Simulation summary

Bi2Mg2Yb (P-3m1) | r2SCAN with spin–orbit coupling (remark: The undoped crystal's own electrons and holes change the coefficient by 10 μV/K or more up to 10²¹ per cm³ at 300 K, up to 10²¹ at 600 K and up to 10²¹ at 900 K, and the second set's often at heavier doping and lower temperature too. Those values, of which some even have their sign reversed, hang on the overlap, and on giving electrons and holes the same relaxation time. r2SCAN can close a real gap; The holes are so heavy that they may hop rather than move in bands, which the calculation assumes) | n_i(300 K) 2.4e+20 cm⁻³ | n_i(600 K) 5.7e+20 cm⁻³ | n_i(900 K) 9.8e+20 cm⁻³
SnAgY (P6_3mc) | r2SCAN with spin–orbit coupling (remark: The undoped crystal's own electrons and holes change the coefficient by 10 μV/K or more up to 10²⁰ per cm³ at 300 K, up to 10²⁰ at 600 K and up to 10²¹ at 900 K, and the second set's often at heavier doping and lower temperature too. Those values, of which some even have their sign reversed, hang on the overlap, and on giving electrons and holes the same relaxation time. r2SCAN can close a real gap. HSE06 gives these bands no gap) | n_i(300 K) 3.6e+20 cm⁻³ | n_i(600 K) 3.9e+20 cm⁻³ | n_i(900 K) 4.5e+20 cm⁻³
RuBiSe (P2_1/c) | r2SCAN with spin–orbit coupling (remark: The undoped crystal's own electrons and holes change the coefficient by 10 μV/K or more up to 10¹⁹ per cm³ at 600 K and up to 10²⁰ at 900 K, and the second set's often at heavier doping and lower temperature too. Those values, of which some even have their sign reversed, hang on the gap, and on giving electrons and holes the same relaxation time. r2SCAN usually makes a gap too narrow. HSE06 gives these bands a gap of 0.80 eV) | n_i(300 K) 7.5e+15 cm⁻³ | n_i(600 K) 2.1e+18 cm⁻³ | n_i(900 K) 2.1e+19 cm⁻³
Sr5As2P6 (C2/m) | r2SCAN with spin–orbit coupling (remark: The undoped crystal's own electrons and holes change the coefficient by 10 μV/K or more up to 10¹⁸ per cm³ at 900 K, and the second set's often at heavier doping and lower temperature too. Those values hang on the gap, and on giving electrons and holes the same relaxation time. r2SCAN usually makes a gap too narrow. HSE06 gives these bands a gap of 1.70 eV) | n_i(900 K) 6.4e+16 cm⁻³
MgGaRhO4 (Imma) | r2SCAN with spin–orbit coupling (remark: The undoped crystal's own electrons and holes change the coefficient by 10 μV/K or more up to 10¹⁸ per cm³ at 900 K, and the second set's often at heavier doping and lower temperature too. Those values hang on the gap, and on giving electrons and holes the same relaxation time. r2SCAN usually makes a gap too narrow. HSE06 gives these bands a gap of 2.60 eV) | n_i(600 K) 2.5e+15 cm⁻³ | n_i(900 K) 1.7e+17 cm⁻³
orthorhombic Ag2SO4 (Fddd) | r2SCAN with spin–orbit coupling | n_i(900 K) 5.5e+15 cm⁻³
Zn3ScP3 (P6_3/mmc) | r2SCAN with spin–orbit coupling (remark: The undoped crystal's own electrons and holes change the coefficient by 10 μV/K or more up to 10¹⁹ per cm³ at 600 K and up to 10²⁰ at 900 K, and the second set's often at heavier doping and lower temperature too. Those values hang on the gap, and on giving electrons and holes the same relaxation time. r2SCAN usually makes a gap too narrow) | n_i(300 K) 9.7e+16 cm⁻³ | n_i(600 K) 5.6e+18 cm⁻³ | n_i(900 K) 2.8e+19 cm⁻³
RhSbAs (P2_1/c) | r2SCAN with spin–orbit coupling (remark: The undoped crystal's own electrons and holes change the coefficient by 10 μV/K or more up to 10¹⁹ per cm³ at 600 K and up to 10²⁰ at 900 K, and the second set's often at heavier doping and lower temperature too. Those values hang on the gap, and on giving electrons and holes the same relaxation time. r2SCAN usually makes a gap too narrow. HSE06 gives these bands a gap of 0.59 eV) | n_i(300 K) 1.4e+16 cm⁻³ | n_i(600 K) 2.3e+18 cm⁻³ | n_i(900 K) 1.9e+19 cm⁻³
HfPbS3 (Pnma) | r2SCAN with spin–orbit coupling | n_i(900 K) 9.2e+15 cm⁻³
Ga4CdAs4S (R3m) | HSE06 with spin–orbit coupling | n_i(600 K) 7.8e+13 cm⁻³ | n_i(900 K) 7.3e+15 cm⁻³
Cd2Ba3Sb4 (C2/m) | HSE06 with spin–orbit coupling | n_i(300 K) 4.8e+19 cm⁻³ | n_i(600 K) 8.4e+19 cm⁻³ | n_i(900 K) 1.2e+20 cm⁻³
PtFeZr2Sb2 (I-42d) | r2SCAN with spin–orbit coupling (remark: The undoped crystal's own electrons and holes change the coefficient by 10 μV/K or more up to 10¹⁸ per cm³ at 900 K, and the second set's often at heavier doping and lower temperature too. Those values hang on the gap, and on giving electrons and holes the same relaxation time. HSE06 gives these bands a gap of 1.54 eV) | n_i(600 K) 6.8e+15 cm⁻³ | n_i(900 K) 6.1e+17 cm⁻³
YPd2Sb (Fm-3m) | HSE06 with spin–orbit coupling | n_i(300 K) 7.7e+20 cm⁻³ | n_i(600 K) 8.2e+20 cm⁻³ | n_i(900 K) 9e+20 cm⁻³
ZnCdTe2 (P3m1) | HSE06 with spin–orbit coupling | n_i(900 K) 2.5e+15 cm⁻³
Ba4Te2SeS (P2/m) | r2SCAN with spin–orbit coupling | n_i(900 K) 1.7e+15 cm⁻³